Simulation summary

## CeNb2Sb4 [Cmmm]
r²SCAN+rVV10 results
maximum local moment m_max: 1.01 μ_B
magnetic polarization J: 0.00 T
unsigned degree of spin polarisation at EF: 0.00 %
energy gain of the FM state over the most stable alternative spin configuration: -7 meV per magnetic atom

## Ti2ZrS4Se2 [P3m1], -1% biaxial strain in the (0001) plane
r²SCAN+D3(BJ) results
lowest optical phonon frequency at Γ (imaginary shown as negative): 26.46 cm^-1

## MgPd7Si2 [I4/mmm]
r2SCAN results
absorptive part of the interband relative permittivity at 3 eV: 10
absorptive part of the interband relative permittivity at 5 eV: 5.5

## MgCdZn2Se4 [I-42m], electrons
r²SCAN with spin–orbit coupling results
highest power factor normalised by the relaxation time at 300 K: 1.5 ×10¹⁰ W/(m K² s)
highest power factor normalised by the relaxation time at 600 K: 4.2 ×10¹⁰ W/(m K² s)
highest power factor normalised by the relaxation time at 900 K: 7.6 ×10¹⁰ W/(m K² s)